Simulation summary

GGA-PBEsol run on F8Ni2SrZn (Cmmm) finished: unit cell volume = 310.2 Å³, number of atoms in the cell = 24
PET-OMAD-S (machine-learned potential) run on Cd2MgTe4Zn (Pmm2) finished: unit cell volume (8 atoms) = 259.0 Å³
GGA-PBEsol run on C2GaSbSc4 (P-6m2) finished: unit cell volume (8 atoms) = 136.9 Å³
GGA-PBEsol run on NiPt2Ti (I4/mmm) finished: unit-cell volume = 110.0 Å³, number of formula units Z = 2
HSE run on Ag2Se2SnTe (Cmc2_1) finished: unit cell volume = 720.1 Å³, number of atoms in the cell = 24, volume per atom = 30.00 Å³
PET-MAD-S 1.6 (machine-learned potential) run on In2N7Sc2Y3 (R-3m) finished: conventional cell volume (hexagonal axes) = 549.6 Å³, number of formula units Z = 3, volume per atom = 13.08 Å³
GGA-PBEsol run on PbSiSr (Pnma) finished: unit cell volume = 331.4 Å³, number of atoms in the cell = 12
PET-OMAD-S (machine-learned potential) run on Ru2SiW (P4/mmm) finished: volume of the conventional unit cell (Z = 1) = 53.43 Å³, volume per atom = 13.36 Å³
r²SCAN run on Cs3O4P (P2_13) finished: volume of the conventional unit cell = 702.7 Å³, number of formula units Z = 4, volume per atom = 21.96 Å³
r²SCAN run on AlInSb2 (P3m1) finished: conventional cell volume = 129.0 Å³, number of formula units Z = 1
PET-OMat-S (machine-learned potential) run on AlAs2B3N2 (R3m) finished: unit cell volume (hexagonal axes) = 268.8 Å³, number of atoms in the cell = 24
GGA-PBE run on anatase-type O2Zr (I4_1/amd) finished: volume of the unit cell = 174.6 Å³, number of formula units Z = 4, volume per atom = 14.55 Å³
GGA-PBEsol run on Rh5Pt (P4/mmm) finished: volume of the unit cell = 82.53 Å³, number of formula units Z = 1
PET-MAD-S 1.6 (machine-learned potential) run on Hf4Pt2In5 (P2/m) finished: unit-cell volume = 230.0 Å³, number of formula units Z = 1, volume per atom = 20.91 Å³
r²SCAN run on Ta2WMoN4 (P3m1) finished: cell volume = 83.71 Å³, number of formula units Z = 1, volume per atom = 10.46 Å³
GGA-PBEsol run on AlBN2 (R3m) finished: cell volume V (hexagonal axes) = 98.69 Å³, number of atoms in the cell = 12